Computed values

formula	symmetry	method	remark	result
Sc2AuIn	P4/mmm	r2SCAN	-	unit-cell volume 83.80 Å³; number of formula units Z 1
Cu₃Sn	#221	r2SCAN	-	unit cell volume (Z = 1) 56.07 Å³
CsGe₂Si₄Te₆Ti₆	#69	r2SCAN	-	unit cell volume (Z = 4) 1970 Å³
CdN₃O₆Tl	#146	r2SCAN	-	unit cell volume (hexagonal axes) 458.9 Å³; number of formula units Z 3
Li₂O₇V₅	#2	r2SCAN	-	unit cell volume (14 atoms) 127.4 Å³
Al2TeS4	P4/mcc	r2SCAN	-	unit-cell volume 347.1 Å³; number of atoms in the cell 14; volume per atom 24.79 Å³
CdGa₂Hf	#12	MACE-MPA-0 (machine-learned potential)	-	unit cell volume (8 atoms) 146.3 Å³
SrCuSi	P63/mmc	r2SCAN	-	unit cell volume 135.6 Å³; number of atoms in the cell 6
C₂Er₂LaN	#164	r2SCAN	-	conventional cell volume (Z = 1) 98.73 Å³
Mo₂V₃Zr₂	#166	MACE-MPA-0 (machine-learned potential)	doubtful: it relaxed to a cell whose proportions differ from the given one's by over 8%	unit cell volume (hexagonal axes) 347.6 Å³; number of formula units Z 3
Cl₃ILi₄	#166	PBE+D3(BJ)	-	unit cell volume (hexagonal axes, 24 atoms) 440.6 Å³
Cu₃Ir₄Ni₃Pt₄	#1	r2SCAN+rVV10	-	cell volume 184.1 Å³; number of formula units Z 1
STe₃Zn₄	#25	SevenNet-0 (machine-learned potential)	-	conventional cell volume 216.6 Å³; number of formula units Z 1
O₈Th₃Y	#12	r2SCAN	-	unit cell volume (Z = 2) 343.4 Å³
Bi₂O₅	#15	MACE-MPA-0 (machine-learned potential)	-	conventional cell volume (Z = 4) 403.3 Å³
SrAcGaO4	I4mm	PBEsol	-	cell volume 191.8 Å³; number of formula units Z 2
K3Gd3P4S16	C2/c	r2SCAN+rVV10	-	unit cell volume 2675 Å³; number of formula units Z 4
Pb2SnTiO6	P4/mmm	PBE	-	cell volume 132.5 Å³; number of formula units Z 1
GaLiMg₂	#225	PBE	-	cell volume V (16 atoms) 296.1 Å³
IPb₂Sb	#166	LDA	-	unit cell volume (hexagonal axes) 402.7 Å³; number of atoms in the cell 12
AlO₃Y	#155	PBEsol	-	unit cell volume (hexagonal axes, 30 atoms) 339.4 Å³
C₆TiV₅	#12	r2SCAN	-	volume of the unit cell 217.9 Å³; number of formula units Z 2; volume per atom 9.080 Å³
AsAu	#11	PET-OMat-S (machine-learned potential)	-	cell volume V (4 atoms) 78.06 Å³
Ba₂O₄Zr	#14	r2SCAN	-	unit cell volume 474.3 Å³; number of atoms in the cell 28; volume per atom 16.94 Å³
WPtS2Se2	Imm2	PBE	-	cell volume 531.7 Å³; number of atoms in the cell 24; volume per atom 22.15 Å³
hexagonal close-packed Ti	-	PBEsol	-	unit cell volume 33.44 Å³; number of atoms in the cell 2; volume per atom 16.72 Å³
Hg₈S₅Te₃	#156	Stillinger-Weber (force field)	-	conventional cell volume 446.8 Å³; number of atoms in the cell 16; volume per atom 27.93 Å³
B2 HfPt	-	PBE	-	volume of the unit cell 37.08 Å³; number of atoms in the cell 2
Rb2CO3	P21/c	r2SCAN	-	unit-cell volume (Z = 4) 431.3 Å³; volume per atom 17.97 Å³
AsMgPSi	#24	r2SCANh	-	volume of the unit cell 351.4 Å³; number of atoms in the cell 16
CuHf₅Sn₃	#193	r2SCAN	-	unit cell volume 366.5 Å³; number of atoms in the cell 18
YNaSTe	Cmmm	r2SCAN	-	unit cell volume 423.6 Å³; number of formula units Z 4